Computed values

When the (001) surface plane of Mg2Ru2Ti (I4/mmm) is calculated with DFT-r2SCAN, the surface energy is 0.7 J/m². When AuCu2PtZn4 (Pmm2) is calculated with DFT-r2SCAN, the position of the reflectivity dip is 390 nm and the reflectance at the dip is 39 %. We ran r2SCAN+rVV10 on AlLa3O (Pm-3m) and found that its highest phonon frequency ω_max is 383 1/cm, its mean vibrational frequency is 162 1/cm, its Debye temperature Θ_D based on the mean phonon frequency ⟨ω⟩ is 310 K, its largest phonon band gap is 128 1/cm, its phonon zero-point energy E_ZP is 30.1 meV/atom and its constant-volume specific heat capacity at 298 K is 0.254 kJ/(kg K). We ran DFT-HSE06 on MgNbO6Ta (P2_12_12) and found that its calculated lowest direct bandgap is 5.34 eV, its calculated band gap with SOC is 5.33 eV and its calculated direct band gap with SOC is 5.33 eV. We ran DFT-r2SCAN on the 119Sn nuclear gamma resonance (NGR) spectrum of Ca3In3RhSn2 (P-62m) and found that its isomer shift at Sn nuclei (CaSnO3 or SnO2 standard) is 1.99 mm/s, its Sn quadrupole splitting is 1.82 mm/s, its principal component of the electric field gradient at the tin site is -22.0 ×10²¹ V/m² and its tin electric field gradient (EFG) asymmetry parameter is 0.00. When BiV (Pmma) is calculated with r2SCAN+rVV10, the magnetic moment per atom is 0.0 Bohr magnetons per atom. When monolayer HfSe2 on a V(110) electrode is calculated with r2SCAN+rVV10, the unrelaxed work of separation W_sep is 2.039 J/m², the interlayer spacing at the contact is 2.031 Å, the work function Φ of the contact is 5.046 eV and the vacuum level with the sheet relative to that without it is -0.366 eV. We ran DFT-r2SCAN on Rh3SnZn2 (P-3m1) and found that its G is 81.7 GPa, its Young's modulus E is 215 GPa, its lateral contraction ratio ν is 0.31, its calculated density is 10.7 g/cm3, its bulk modulus (K) is 191 GPa and its A^U is 0.26. We ran r2SCAN+rVV10 on BiLa5Sb4 (R-3m) and found that its principal component of the electric field gradient at the bismuth site is 0.51 ×10²¹ V/m², its bismuth electric field gradient (EFG) asymmetry parameter is 0.00, its magnitude of the Bi quadrupole coupling constant is 5.16 MHz and its highest zero-field quadrupole resonance frequency of the Bi nuclei is 0.860 MHz. When non-crystalline Si0.34Al0.23B0.22Li0.21O1.46 is calculated with r2SCAN with HSE06's shift (remark: a learned potential made the glass), the calculated Tauc bandgap E_g is 6.980 eV and the refractive index n at λ = 633 nm is 1.536. We ran DFT-PBEsol on the (001) surface plane of CoGe4Ir2 (C2/m) (t_film = 11.1 Å) and found that its calculated band-gap energy is 0.0 eV. When As2Ge2TaTi (P4mm) is calculated with DFT-r2SCAN, the mean atoms-in-molecules (AIM) basin volume for Ti is 10.2 Å³, the mean atoms-in-molecules (AIM) basin volume for Ta is 14.2 Å³, the mean atoms-in-molecules (AIM) basin volume for Ge is 17.1 Å³ and the mean atoms-in-molecules (AIM) basin volume for As is 20.8 Å³. We ran DFT-HSE06 on interstitial copper in non-crystalline O0.6667Te0.3333 (mean value for the sites sampled) (remark: this method failed its lab check; a learned potential made the glass) and found that its (+/-) thermodynamic transition level above the valence band edge is 2.43 eV and its (+/-) thermodynamic transition level below the conduction band edge is 1.49 eV. When Na4Br3Cl (Pm-3m) is calculated with DFT (LDA), the atomic volume is 23 Å^3/atom. We ran r2SCAN + SOC on electron carriers in Ni2In-type F2Sr and found that its peak relaxation-time-normalized power factor at 900 K with S at least 100 μV K⁻¹ in absolute value is 17 ×10¹⁰ W/(m K² s). We ran r2SCAN+rVV10 on the (100) surface plane of AlN5Sc2Y2 (C2/m) (t_film = 14.1 Å) and found that its workfunction is 2.9 eV. We ran DFT-r2SCAN on N6Pm5Sm (C2/m) (remark: 4f levels left out) and found that its E above hull is 0.0 meV/atom and its calculated density is 8.03 g/cm3. We ran r2SCAN+U on Ba2LaO6W (C2/m) and found that its elastic constant C11 is 204 GPa, its elastic constant C12 is 78.1 GPa, its elastic constant C13 is 106 GPa, its elastic constant C22 is 204 GPa, its elastic constant C23 is 102 GPa and its elastic constant C33 is 199 GPa. When AgCeFrS3 (Cmcm) is calculated with r2SCAN+rVV10 shifted to the HSE06 gap, the calculated absorption onset relative to the band gap is 0.24 eV, the direct optical absorption onset E_onset at 10 μm⁻¹ is 2.26 eV, the direct absorption coefficient at 589 nm is 2.1 per μm and the theoretical maximum power conversion efficiency of a 0.5 μm thick solar cell from direct absorption is 18.8 %. We ran r2SCAN+rVV10 on TaB2(10-11)/Pd3B(001) and found that its work of separation W_sep is 3.15 J/m², its shortest nearest-neighbour distance across the interface is 1.85 Å and its contact potential difference (CPD) is -0.443 eV. When monoclinic GaAlO3 (C2/m) is calculated with DFT-r2SCAN, the heat of formation is -2.7 eV/atom. When Au2MnPd2 (C2/m) is calculated with DFT-r2SCAN, the first-neighbor distance r(Mn–Pd) is 2.77 Å, the first-neighbor distance r(Pd–Au) is 2.79 Å and the shortest Au–Au bond length is 2.81 Å. When CsF8GaPb2 (P-1) is calculated with DFT-r2SCAN, the E above hull is 41 meV/atom, the cohesion energy is 4.10 eV/atom, the calculated density is 6.29 g/cm3 and the E_form (SOC) is -2.694 eV/atom. We ran optB88-vdW on AsB4Ga2Sb5 (Pmm2) (remark: doubtful: it includes the strain energy of another functional's geometry) and found that its heat of formation is 0.3 eV/atom. When Ba2HfLi2S5 (C2/m) is calculated with PET-MAD-S 1.6 (machine-learned potential), the heat of formation is -2.1 eV/atom. When the MoxW1−xS2 (x = 0.5)/PtSe2 vdW heterojunction is calculated with r2SCAN+rVV10, the interlayer binding energy is 16.0 meV/Å², the d_int is 3.41 Å and the interface dipole (ID) is 0.0342 eV. We ran DFT-r2SCAN on amorphous Ni63Al29Ta8 (remark: a learned potential made the glass; some cells are partly ordered) and found that its specific heat capacity in the harmonic approximation at 100 K is 0.215 kJ/(kg K), its specific heat capacity in the harmonic approximation at 150 K is 0.296 kJ/(kg K), its specific heat capacity in the harmonic approximation at 200 K is 0.340 kJ/(kg K), its specific heat capacity in the harmonic approximation at 250 K is 0.365 kJ/(kg K), its specific heat capacity in the harmonic approximation at room temperature is 0.380 kJ/(kg K) and its specific heat capacity in the harmonic approximation at 400 K is 0.397 kJ/(kg K). We ran DFT (LDA) on In4P2BiSb (P3m1) and found that its lowest optical-branch frequency at the BZ center (negative for an imaginary mode) is 23.10 1/cm. We ran DFT-r2SCAN on GeLaPd (I4_1md) and found that its ω_p is 3.09 eV, its root-mean-square Fermi velocity is 3.88 ×10⁵ m/s, its ρλ is 22.2 ×10⁻¹⁶ Ω m², its minimum plasma energy ħω_p is 2.53 eV, its largest principal plasma frequency is 3.33 eV and its ρ × λ (best axis) is 19.1 ×10⁻¹⁶ Ω m². When Ga4Se3S (P63mc) is calculated with HSE06+D3(BJ), the atomic volume is 23 Å^3/atom. When CoInMg2 (Cmcm) is calculated with DFT-r2SCAN, the normalized volume derivative of the magnetic moment, (V/M)(dM/dV) is 1.32 and the bulk modulus (K) is 54.6 GPa. When electron carriers in AsSeSi (Pnna) is calculated with r2SCAN + SOC, the Seebeck coefficient at 600 K and a carrier concentration of 1e+18 cm⁻³ is -720 uV/K, the Seebeck coefficient at 600 K and a carrier concentration of 1e+19 cm⁻³ is -522 uV/K, the Seebeck coefficient at 600 K and a carrier concentration of 1e+20 cm⁻³ is -325 uV/K and the Seebeck coefficient at 600 K and a carrier concentration of 1e+21 cm⁻³ is -133 uV/K.